DFT results

compound	symmetry	system	theory	remark	result	measured
hexagonal Cd(OH)Cl	No. 186	-	r2SCAN+rVV10 and r2SCAN	-	strongest Raman line 3704 cm-1; strongest Raman line percent of area 39; strongest Raman line efficiency 130 ×10⁻⁹ per cm per sr; total Raman efficiency 340 ×10⁻⁹ per cm per sr; mean electronic permittivity 3.40	-
triclinic Ni2Ti3V(PO4)6	No. 1	-	r2SCAN+U	-	hole mass (at 2° from [111]) 44 m_e	-
amorphous Si75Ba15Al10 oxynitride with 16% N	-	-	r2SCAN+rVV10	a learned potential made the glass; the cells have voids	electronic dielectric constant 2.63; static dielectric constant 6.90	-
monoclinic Mn2ZrTe4	No. 12	-	r2SCAN+rVV10	-	mean Bader basin volume (Mn) 13.7 Å³; mean Bader basin volume (Zr) 15.2 Å³; mean Bader basin volume (Te) 36.6 Å³	-
hexagonal ZrRhGa	No. 189	-	r2SCAN meta-GGA	-	electrons per atom (filled shells, Ga 4p) 2.3; band centre from the Fermi level (filled shells, Ga 4p) -2.89 eV	-
Ca6SSe5	C2/m	-	r2SCAN+D4	-	mean electronic relative permittivity 5.002; long-wavelength refractive index (mean over directions) 2.236	-
tetragonal Zn2AuGaTe4	No. 121	at 300 K	r2SCAN+rVV10	-	frequency below which heat is carried in 100 nm grains (50%) 47 cm-1; frequency below which heat is carried in 100 nm grains (90%) 86 cm-1	-
GaP	-	Sn incorporated on the Ga sublattice (Sn_Ga)	HSE06 hybrid DFT	further charges may be stable	transition level above valence band (+1/0) 2.23 eV; transition level below conduction band (+1/0) 0.03 eV	GaP (F-43m): defect level below the conduction band = 0.069 eV (for Sn, donor), defect level below the conduction band = 0.065 eV (for Sn, donor, Ga site, optical or Hall)
perovskite KTaO3	-	-1% biaxial strain in the (110) plane	HSE06 hybrid DFT	-	calculated band gap 3.51 eV	KTaO3 (Pm-3m): band gap = 3.6 eV (n-type)
monoclinic Be2Sn2As3P	No. 5	Al incorporated on the Sn sublattice (Al_Sn)	r2SCAN with HSE06 band edges	-	transition level above valence band (0/-1) 0.03 eV; transition level below conduction band (0/-1) 1.33 eV	-
C16H14Cu2I2N4S2	P21/c	-	r2SCAN+rVV10	-	energy above hull 251 meV/atom; cohesive energy 4.81 eV/atom; density 2.54 g/cm³; formation energy with spin-orbit coupling 0.001 eV/atom	-
orthorhombic Nb3Mo	No. 71	-	HSE06 hybrid DFT	-	lowest optical phonon at the zone centre (negative if imaginary) 169.5 cm⁻¹	-
Zr5TaSi4	P4/m	-	r2SCAN meta-GGA	-	vibrational free energy (50 K) 43 meV/atom; vibrational free energy (100 K) 41 meV/atom; vibrational free energy (200 K) 28 meV/atom; vibrational free energy (298 K) 6 meV/atom; vibrational free energy (600 K) -104 meV/atom; vibrational free energy (1000 K) -307 meV/atom	-
monoclinic Na2TcBr6	No. 14	-	r2SCAN+rVV10 shifted to the HSE06 gap	-	refractive index at long wavelengths 2.12; electronic permittivity 4.50; refractive index at 589 nm 2.29; birefringence at long wavelengths 0.023; birefringence at 589 nm 0.036; Abbe number 6.8	-
cubic MgNbPtCu	No. 216	-	r2SCAN meta-GGA	-	states at the Fermi level per eV per atom of its element (Nb 4d) 0.58; states at the Fermi level per eV per atom of its element (Pt 5d) 0.076; states at the Fermi level per eV per atom of its element (Cu 3d) 0.12	-
Nb2WCr	P4/mmm	-	r2SCAN meta-GGA	-	field gradient Vzz (Nb) -2.70 ×10²¹ V/m²; field gradient's asymmetry (Nb) 0.77; quadrupole coupling size (Nb) 20.9 MHz; highest NQR line (Nb) 3.30 MHz; field gradient Vzz (W) -5.57 ×10²¹ V/m²; field gradient's asymmetry (W) 0.00	-